{"compound": "Hf1 O3 Rb2", "space_group": "Cmcm, orthorhombic", "method": "HSE06+D3", "formation energy [eV per atom]": -2.6}
{"compound": "Sb4 Ti3 Zr1", "space_group": "R3, rhombohedral", "method": "r²SCAN", "formation energy [eV per atom]": -0.6}